At the DFT (r2SCAN) level, Ni3Si on Ge(110) shows an interface energy of 0.72 J m⁻². According to r²SCAN with spin–orbit coupling, electrons in Sr2Sn (space group Pnma) (remark: The undoped crystal's own electrons and holes change the coefficient by 10 μV/K or more up to 10¹⁸ per cm³ at 600 K and up to 10¹⁹ at 900 K, and the second set's often at heavier doping and lower temperature too. Those values hang on the gap, and on giving electrons and holes the same relaxation time. r2SCAN usually makes a gap too narrow. HSE06 gives these bands a gap of 0.57 eV) has a (S²σ/τ)_max at T = 300 K subject to abs(S) ≥ 100 μV/K of 3.0 ×10¹⁰ W/(m K² s). At the DFT (r2SCAN) level, monoclinic sodium lithium copper oxide (NaLi2Cu2O4) (space group #12) shows a stiffness coefficient c44 of 32.9 GPa, a stiffness coefficient c55 of 34.0 GPa, a stiffness coefficient c66 of 61.9 GPa, a stiffness coefficient c15 of -34.2 GPa, a stiffness coefficient c25 of -15.4 GPa and a stiffness coefficient c35 of -13.3 GPa. At the DFT (r2SCAN) level, stannite CdCu2S4Sn shows a V/N of 21 Å³ per atom.